Calculated properties

[DFT (PBEsol)] Ir9CrV2 (P4/mmm, no. 123) (remark: doubtful: two programs disagree under PBEsol): magnetic moment per atom = 0.10 μB per atom
[DFT (r2SCAN)] CuPN2(102) (I-42d, no. 122): workfunction = 5.50 eV